DFT results

Chlorine on the sulfur site (site 2 of 2) in a sheet of CuNiS4 (1 out of 24) was studied in r²SCAN+rVV10, where its density of states within about 0.4 eV of the Fermi energy equals 0.429 states/eV per atom.

C3HfTi2 (#139) was studied in mBEEF, where its density of states within about 0.4 eV of the Fermi energy equals 0.133 states/eV per atom.

Within r²SCAN+SOC, VW3S4Se4 (Imm2) is found to have a density of states within about 0.4 eV of the Fermi energy of 0.277 states/eV per atom.

Within DFT-PBEsol, Se substituting for O in HfZr3O (R-3m) (1 in 7) is found to have a density of states within about 0.4 eV of the Fermi energy of 0.797 states/eV per atom.